B12La3O2 in I4/mmm, No. 139 by PBE -> unit cell volume 382.5 Å³, number of atoms in the cell 34
nickel phosphorus trisulfide (NiPS3) in C2/m, No. 12 by r2SCAN+rVV10 -> unit cell volume (20 atoms) 368.9 Å³
Al2GaIn2P5 in I-4m2, No. 119 by BLYP -> unit cell volume 480.2 Å³, number of formula units Z 2
MgSiO3 in R3c by PBE -> unit cell volume (hexagonal axes, Z = 6) 258.9 Å³
YTiC4 in Pmmm by PBEsol -> unit cell volume 55.79 Å³, number of atoms in the cell 6
MoS4Sn in Imma, No. 74 by PET-MAD-S 1.6 (machine-learned potential) -> unit cell volume (24 atoms) 535.5 Å³
Co2Cu7P3 in P-3c1, No. 165 by PBE -> unit cell volume 301.0 Å³, number of atoms in the cell 24
HfMoSi in P-62m, No. 189 by PET-OMat-S (machine-learned potential) -> unit cell volume (9 atoms) 149.0 Å³
C3Cr2Nb2 in R-3m, No. 166 by r2SCAN+rVV10 -> unit cell volume (hexagonal axes, 21 atoms) 234.6 Å³
MgTe8Zn7 in I-42m, No. 121 by r2SCAN -> unit cell volume (32 atoms) 933.6 Å³
Co3Fe2Pt3 in P-4m2, No. 115 by MACE-MPA-0 (machine-learned potential) -> unit cell volume (8 atoms) 106.2 Å³
C2Mo3 in R-3c, No. 167 by PBEsol -> unit cell volume (hexagonal axes) 344.4 Å³, number of atoms in the cell 30